First-principles data

According to PET-OMAD-S+D3(BJ) (machine-learned potential), Hf$_2$SnS$_2$Se$_4$ (No. 156) (biaxially strained by -3% in the (0001) plane) has a lowest Γ-point phonon frequency excluding acoustic modes (imaginary reported as negative) of 26.04 cm⁻¹.
According to r2SCAN, Ag$_6$Zn$_3$F$_{14}$ (No. 143) has a ΔH$_f$ of -1.70 eV per atom.
At the r2SCAN level, ZrTa$_5$C$_4$ (No. 156) shows an atomic volume of 13.6 Å³ per atom.
At the r2SCAN level, ThNi2Zn (R-3m) shows an atomic volume of 17.1 Å³ per atom.
According to vdW-DF-cx, BiInS$_3$ (No. 11) has a ΔH$_f$ of -0.50 eV per atom.
At the r2SCAN+U level, MgTi3O6 (R-3) shows a C11 of 311 GPa, a C12 of 100 GPa, a C13 of 81.7 GPa, a C33 of 251 GPa, a C44 of 75.5 GPa and a C14 of 14.4 GPa.
At the r2SCAN level, Sc$_2$CuAu (No. 123) shows an EFG V$_{zz}$ (Sc) of 0.90 ×10²¹ V/m², a (V$_{xx}$ − V$_{yy}$)/V$_{zz}$ at the Sc site of 0.86, an unsigned quadrupole coupling constant (QCC) of Sc of 4.78 MHz, a maximum scandium nuclear quadrupole resonance (NQR) frequency of 0.941 MHz, an EFG V$_{zz}$ (Cu) of -1.03 ×10²¹ V/m² and a (V$_{xx}$ − V$_{yy}$)/V$_{zz}$ at the Cu site of 0.00.
At the HISS level, a (010) film of Nb3MoRu2 (about 13 Å thick ({110} on the underlying cubic axes)) shows an E$_{vac}$ − E$_F$ of 4.58 eV.
According to r2SCAN, Ni$_3$Au$_2$Sn$_2$ (No. 166) has a real part ε$_1$ of the complex permittivity for 633 nm light of -3.2 and an imaginary permittivity ε″ at 633 nm of 12.
According to r2SCAN+rVV10, ZrGe$_2$S$_5$Te (No. 8) has an electron effective mass m* of 0.50 m₀.
At the rVV10 level, Sb$_4$Se$_4$BrCl$_3$ (No. 156) (-3.6% uniaxial deformation along [1-100]) shows a lowest Γ-point phonon frequency excluding acoustic modes (imaginary reported as negative) of 51.09 cm⁻¹.
At the HSE06 level, the (110) face of Pb$_2$Sn$_2$S$_3$Se (No. 99) (8.8 Å thin film) shows an E$_{surf}$ of 0.19 J/m^2.